Simulation summary

compound & space group & method & remark & result \\
\hline
Na2MnGeF6 & R3 & r2SCAN+U & the magnetic order is undecided & magnetic moment 0.5 μ_B/atom \\
CaPdZnSn2 & I-4m2 & r2SCAN & - & imaginary dielectric function ε2 (interband only) at 3 eV 14; imaginary dielectric function ε2 (interband only) at 5 eV 6.7 \\